Simulation summary

alpha-Pd3Nb
functional: GGA-PBEsol
conventional cell volume: 119.8 Å³
number of atoms in the cell: 8

rhombohedral Co11V6La2 [R-3m, No. 166]
functional: GGA-PBE
unit cell volume (hexagonal axes): 778.1 Å³
number of atoms in the cell: 57

orthorhombic CdNiPd2 [Pmm2, No. 25]
functional: SevenNet-0 (machine-learned potential)
conventional cell volume (Z = 1): 61.19 Å³

monoclinic V2CrI6 [C2/m, No. 12]
functional: r2SCAN+U+rVV10
unit-cell volume: 592.4 Å³
number of formula units Z: 2
volume per atom: 32.91 Å³

orthorhombic Ga2STe2 [Imm2, No. 44]
functional: r2SCAN meta-GGA
volume of the unit cell (10 atoms): 291.8 Å³
volume per atom: 29.18 Å³

rhombohedral TiNb2HfSi4 [R3m, No. 160]
functional: MACE-MPA-0 (machine-learned potential)
unit cell volume (hexagonal axes): 410.1 Å³
number of formula units Z: 3
volume per atom: 17.09 Å³

orthorhombic ordered In0.8Ga0.2P0.8Sb0.2 [Imm2, No. 44]
functional: optB88-vdW
volume of the conventional unit cell (20 atoms): 539.1 Å³

BaCu2ZrS4 [Pc]
functional: r2SCAN meta-GGA
cell volume (16 atoms): 336.6 Å³
volume per atom: 21.04 Å³